Calculations on orthorhombic chromium(III) nitride (Immm, No. 71) with r²SCAN yield a net moment of 0.00 μB per formula unit. Calculations on orthorhombic Mn<sub>2</sub>CoCuAl<sub>4</sub> intermetallic (Pmmm, No. 47) with PBE (remark: another spin order may be lower) yield a net moment of 4.25 μB per formula unit. Calculations on tetragonal Ba<sub>4</sub>GeP (I4<sub>1</sub>/amd, No. 141) with r²SCAN yield a total spin moment per formula unit of 0.99 μB. Calculations on tetragonal Al<sub>2</sub>SbAs (P-4m2, No. 115) with HSEsol yield a net moment per formula unit of 0.00 μB. Calculations on cubic sodium barium iridium oxide NaBa<sub>2</sub>IrO<sub>6</sub> (Fm-3m, No. 225) with r²SCAN yield a magnetic moment per formula unit of 0.00 μB. With PBEsol+SOC, we obtain for CaCoCu2O4 (P4/mmm) (remark: another spin order may be lower) a magnetic moment of 1.49 μB/formula unit. Calculations on CsMnInCl6 (P312) with optB88-vdW yield a total spin moment of 5.00 μB/formula unit. Calculations on hexagonal ErPdTl intermetallic (P-62m, No. 189) with PBE (remark: 4f moments left out) yield a net magnetic moment of 0.00 μB per formula unit. With HSE03, we obtain for triclinic titanium tungsten oxide Ti<sub>3</sub>WO<sub>8</sub> (P1, No. 1) (remark: another spin order may be lower) a net magnetic moment of 2.00 μB per formula unit. Calculations on orthorhombic scandium vanadium tantalum oxide ScVTa<sub>2</sub>O<sub>8</sub> (Imm2, No. 44) with PBEsol (remark: another spin order may be lower) yield a net magnetic moment per formula unit of 2.00 μB. Calculations on tetragonal manganese iron hafnium nitride MnFeHfN<sub>3</sub> (I4/mmm, No. 139) with r²SCAN yield a net magnetic moment per formula unit of 3.39 μB. With revPBE, we obtain for tetragonal chromium tantalum carbide CrTaC<sub>2</sub> (P4/mmm, No. 123) (remark: another spin order may be lower) a net moment of 2.32 μB/formula unit. Calculations on orthorhombic LaAg<sub>2</sub> intermetallic (Imma, No. 74) with r2SCAN+rVV10 yield a magnetic moment of 0.00 μB per formula unit. With PBEsol, we obtain for triclinic PdFe<sub>2</sub>Cu<sub>2</sub>Ni<sub>2</sub> intermetallic (P-1, No. 2) (remark: another spin order may be lower) a net magnetic moment of 6.80 μB/formula unit. Calculations on trigonal strontium platinum iodide Sr<sub>2</sub>PtI<sub>2</sub> (P-3m1, No. 164) with rev-vdW-DF2 yield a magnetic moment of 0.00 μB/formula unit. With r²SCAN, we obtain for trigonal Hf<sub>2</sub>(CN<sub>2</sub>)N<sub>2</sub> (P-3m1, No. 164) a total magnetic moment of 0.00 μB per formula unit. Calculations on TiAg (Pm-3m) with LDA (VWN) (remark: another spin order may be lower) yield a total spin moment of 0.85 μB/formula unit. With r2SCAN+U, we obtain for lepidocrocite (iron(III) oxyhydroxide) (Cmcm, No. 63) a magnetic moment per formula unit of 0.00 μB. Calculations on SrCa3LuYHf8Cu3Te6 (I4/mmm) with PBEsol yield a magnetic moment of 0.00 μB per formula unit. With r2SCAN+rVV10, we obtain for orthorhombic Cu<sub>2</sub>SnSeS<sub>2</sub> (Cmc2<sub>1</sub>, No. 36) a magnetic moment per formula unit of 0.00 μB. Calculations on rhombohedral Ba<sub>2</sub>PrSbO<sub>6</sub> (R-3, No. 148) with r²SCAN (remark: 4f moments left out) yield a total spin moment of 0.00 μB/formula unit. With r²SCAN, we obtain for B2TeO6 (R-3) a total spin moment of 0.00 μB/formula unit. With PBEsol+U, we obtain for hexagonal ErNb intermetallic (P-6m2, No. 187) (remark: another spin order may be lower) a magnetic moment per formula unit of 3.03 μB. With PBEsol, we obtain for cubic CoCu<sub>4</sub>Sn intermetallic (F-43m, No. 216) (remark: not the ground state; doubtful) a total spin moment of 1.48 μB per formula unit.